Simulation summary

monoclinic FeTlRbCl5 (C2/c, no. 15); r2SCAN+U+rVV10; modulus of the Fe atomic spin moment with SO coupling: 3.88 μB
trigonal IrCrAgO6 (P-31c, no. 163); r2SCAN meta-GGA; modulus of the Cr atomic spin moment with SO coupling: 1.55 μB; modulus of the Ir atomic spin moment with SO coupling: 0.52 μB
trigonal FeBiSbO6 (P312, no. 149); r2SCAN+U; modulus of the Fe atomic spin moment with SO coupling: 3.89 μB; spin contribution to the total magnetic moment with SOC: 4.28 μB per formula unit
cubic Np3Ba4KO12 (Im-3m, no. 229); r2SCAN meta-GGA; modulus of the Np atomic spin moment with SO coupling: 1.57 μB
tetragonal Pt7MnSb2 (I4/mmm, no. 139); r2SCAN meta-GGA; modulus of the Mn atomic spin moment with SO coupling: 4.13 μB
rhombohedral AmMnLi3N3 (R-3, no. 148); r2SCAN meta-GGA; modulus of the Mn atomic spin moment with SO coupling: 1.98 μB; modulus of the Am atomic spin moment with SO coupling: 5.47 μB
MnPaO5 (C2/c); r2SCAN meta-GGA; modulus of the Mn atomic spin moment with SO coupling: 2.28 μB; spin contribution to the total magnetic moment with SOC: 2.07 μB per formula unit
Pu(BH4)3 (Fm-3c); r2SCAN meta-GGA; modulus of the Pu atomic spin moment with SO coupling: 4.25 μB
K3MgIr2O9 (P63/mmc); r2SCAN meta-GGA; modulus of the Ir atomic spin moment with SO coupling: 0.65 μB
monoclinic VNb2Ta3 (C2/m, no. 12); r2SCAN meta-GGA; modulus of the V atomic spin moment with SO coupling: 1.52 μB
orthorhombic PaPo2 (Immm, no. 71); r2SCAN+rVV10; modulus of the Pa atomic spin moment with SO coupling: 1.10 μB
orthorhombic IrCo5Mn6 (Immm, no. 71); r2SCAN meta-GGA; modulus of the Mn atomic spin moment with SO coupling: 3.09 μB; modulus of the Co atomic spin moment with SO coupling: 1.28 μB; spin contribution to the total magnetic moment with SOC: 24.31 μB per formula unit
orthorhombic PuCe2N3 (Immm, no. 71); r2SCAN meta-GGA; modulus of the Ce atomic spin moment with SO coupling: 0.49 μB; modulus of the Pu atomic spin moment with SO coupling: 4.05 μB
CaAg2NpS4 (I-4m2); r2SCAN meta-GGA; modulus of the Np atomic spin moment with SO coupling: 2.82 μB; spin contribution to the total magnetic moment with SOC: 2.88 μB per formula unit
monoclinic Au2MnBr6 (C2/c, no. 15); r2SCAN+U+rVV10; modulus of the Mn atomic spin moment with SO coupling: 4.25 μB; spin contribution to the total magnetic moment with SOC: 4.15 μB per formula unit